compound	symmetry	method	magnetization M [μ_B/atom]
Li₄BeP₂	No. 25	LAK	0.00
KIrCd₃	No. 221	GGA-PBE	0.00
Ag2MoS4	I-42m	GGA-PBE	0.00
ordered SnSe₀.₅S₁.₅	No. 166	r2SCAN+rVV10	0.00